Simulation summary

## cubic ordered Cd$_{0.75}$Hg$_{0.25}$S (P-43m, #215)
HSE06 hybrid DFT results
cell volume: 204.8 Å³
number of atoms in the cell: 8
volume per atom: 25.61 Å³

## tetragonal K$_2$NaLiSe$_2$ (P-4m2, #115)
r2SCAN meta-GGA results
volume of the conventional unit cell: 160.5 Å³
number of formula units Z: 1

## trigonal CoAg$_3$Au$_3$In$_5$ (P3m1, #156)
HSEsol results
remark: doubtful: the run may have ended in a false, metastable or unconverged electronic or spin state
cell volume V (12 atoms): 254.2 Å³

## tetragonal Li$_2$ScInO$_4$ (I-4m2, #119)
DFT (PBE) results
unit cell volume (Z = 2): 175.5 Å³

## triclinic C$_5$H$_7$CdCl$_2$N$_3$O$_3$ (P-1, #2)
r2SCAN+rVV10 results
unit-cell volume (42 atoms): 472.5 Å³

## orthorhombic manganese chromate (Cmcm, #63)
r2SCAN+U results
unit-cell volume (24 atoms): 303.8 Å³
volume per atom: 12.66 Å³

## tetragonal nitinol (P4/nmm, #129)
HSE06 hybrid DFT results
cell volume V (Z = 2): 53.59 Å³

## tetragonal Pd$_5$Ag$_2$Te (I4mm, #107)
HSE06 hybrid DFT results
unit-cell volume: 265.8 Å³
number of formula units Z: 2

## tetragonal CaGa$_2$Sn (P4/mmm, #123)
PET-MAD-S 1.6 (machine-learned potential) results
volume of the conventional unit cell: 88.78 Å³
number of atoms in the cell: 4

## triclinic FeMo$_3$S$_4$ (P-1, #2)
r2SCAN meta-GGA results
cell volume V: 271.5 Å³
number of formula units Z: 2
volume per atom: 16.97 Å³

## NaInF4 (P31)
r2SCAN meta-GGA results
unit-cell volume (Z = 6): 469.1 Å³

## triclinic NaErP$_2$S$_6$ (P-1, #2)
r2SCAN meta-GGA results
unit cell volume (Z = 2): 447.6 Å³

## rhombohedral lead bromide (R-3m, #166)
rVV10 results
conventional cell volume (hexagonal axes): 321.3 Å³
number of formula units Z: 3

## orthorhombic CsAlSeS (Ama2, #40)
r2SCAN meta-GGA results
cell volume (Z = 4): 584.2 Å³

## orthorhombic TaWGe$_2$Si$_2$ (Amm2, #38)
DFT (PBEsol) results
unit cell volume: 175.9 Å³
number of atoms in the cell: 12

## Rb2SrCd2O4 (C2/m)
MACE-MPA-0+D3(BJ) (machine-learned potential) results
cell volume V (18 atoms): 364.5 Å³

## tetragonal KCuF$_2$ (I-42d, #122)
HSE12+SOC results
unit cell volume: 259.9 Å³
number of atoms in the cell: 16
volume per atom: 16.25 Å³

## 3R-copper aluminum oxide
DFT (PBEsol) results
volume of the conventional unit cell (hexagonal axes, Z = 3): 111.1 Å³

## tetragonal osmium tetraboride (P4$_2$/nmc, #137)
r2SCAN meta-GGA results
unit cell volume (Z = 2): 79.40 Å³

## trigonal CdHfN$_2$ (P3m1, #156)
r2SCAN meta-GGA results
unit cell volume: 54.56 Å³
number of atoms in the cell: 4

## monoclinic ScAlGaN$_3$ (C2/c, #15)
PET-MAD-S 1.6 (machine-learned potential) results
unit cell volume (Z = 4): 232.3 Å³

## monoclinic ZrTiTe$_4$Br$_4$ (C2, #5)
HSE06+D3(BJ) results
unit-cell volume: 554.9 Å³
number of formula units Z: 2

## tetragonal sodium carbide (I4$_1$/acd, #142)
DFT (PBE) results
volume of the conventional unit cell (32 atoms): 580.7 Å³

## hexagonal TiTaN$_2$ (P-6m2, #187)
PET-MAD-S 1.6 (machine-learned potential) results
unit cell volume (4 atoms): 40.13 Å³